Simulation summary

Task: estimate the r2SCAN shifted to the HSE06 gap result for AlCr (space group No. 227).
Answer: absorption coefficient at 589 nm from direct transitions 80 per μm and limiting efficiency of a 0.5-micrometre-thick solar cell based on the direct absorption spectrum 0.2 %